Computed values

At the PBEsol level, L10 NiMn (space group P4/mmm) shows a unit cell volume of 23.91 Å³ and a number of atoms in the cell of 2.
According to r²SCAN+D3(BJ)-ATM, Y2AlN3 (space group Immm) has a unit cell volume (12 atoms) of 151.7 Å³ and a volume per atom of 12.65 Å³.
According to r²SCAN, orthorhombic In₃Ag₉Sr₂ (space group #63) has a cell volume V (56 atoms) of 1217 Å³.
According to PBEsol, Ti4Mn3Ga (space group Im-3m) has a volume of the unit cell (Z = 2) of 213.3 Å³.